{"compound": "Ba6AsP3", "space_group": "R3", "method": "r²SCAN and r²SCAN+rVV10", "highest linear electro-optical (Pockels) coefficient [pm/V]": 0.99, "largest EO figure of merit n³r [pm/V]": 16.4, "highest n³r normalized by the relative permittivity in the field direction [pm/V]": 1.10}
{"compound": "Sr7H12Cl2", "space_group": "No. 174", "method": "r²SCAN", "highest linear electro-optical (Pockels) coefficient [pm/V]": 0.22, "largest EO figure of merit n³r [pm/V]": 1.55, "highest n³r normalized by the relative permittivity in the field direction [pm/V]": 0.17}
{"compound": "strontium lanthanum fluoride SrLa5F17", "space_group": "No. 1", "method": "r²SCAN", "highest linear electro-optical (Pockels) coefficient [pm/V]": 1.12, "largest EO figure of merit n³r [pm/V]": 4.74, "highest n³r normalized by the relative permittivity in the field direction [pm/V]": 0.37}
{"compound": "boron nitride", "space_group": "No. 42", "method": "r²SCAN and r²SCAN+rVV10", "highest linear electro-optical (Pockels) coefficient [pm/V]": 4.20, "largest EO figure of merit n³r [pm/V]": 39.9, "highest n³r normalized by the relative permittivity in the field direction [pm/V]": 6.39}
{"compound": "anti-K2NiF4-type Bi2Ca4O", "method": "r²SCAN+rVV10", "highest linear electro-optical (Pockels) coefficient [pm/V]": 0.00, "largest EO figure of merit n³r [pm/V]": 0.00, "highest n³r normalized by the relative permittivity in the field direction [pm/V]": 0.00}
{"compound": "C4H12AgNS5", "space_group": "No. 9", "method": "r²SCAN and r²SCAN+rVV10", "highest linear electro-optical (Pockels) coefficient [pm/V]": 5.50, "largest EO figure of merit n³r [pm/V]": 45.8, "highest n³r normalized by the relative permittivity in the field direction [pm/V]": 8.70}
{"compound": "ordered MgSiAs0.5P1.5", "space_group": "No. 5", "method": "r²SCAN", "highest linear electro-optical (Pockels) coefficient [pm/V]": 2.93, "largest EO figure of merit n³r [pm/V]": 66.1, "highest n³r normalized by the relative permittivity in the field direction [pm/V]": 6.41}
{"compound": "hafnium zirconium platinum antimonide Hf2ZrPt4Sb4", "space_group": "No. 121", "method": "r²SCAN", "highest linear electro-optical (Pockels) coefficient [pm/V]": 2.45, "largest EO figure of merit n³r [pm/V]": 151, "highest n³r normalized by the relative permittivity in the field direction [pm/V]": 8.30}
{"compound": "ZnCu2SiTe3S", "space_group": "No. 8", "method": "r²SCAN", "highest linear electro-optical (Pockels) coefficient [pm/V]": 7.03, "largest EO figure of merit n³r [pm/V]": 230, "highest n³r normalized by the relative permittivity in the field direction [pm/V]": 18.9}
{"compound": "HfOSe", "space_group": "P213", "method": "r²SCAN", "highest linear electro-optical (Pockels) coefficient [pm/V]": 3.15, "largest EO figure of merit n³r [pm/V]": 65.4, "highest n³r normalized by the relative permittivity in the field direction [pm/V]": 3.88, "refr. index": 2.749}
{"compound": "RhSi2O13P3", "space_group": "No. 150", "method": "r²SCAN", "highest linear electro-optical (Pockels) coefficient [pm/V]": 0.11, "largest EO figure of merit n³r [pm/V]": 0.49, "highest n³r normalized by the relative permittivity in the field direction [pm/V]": 0.10}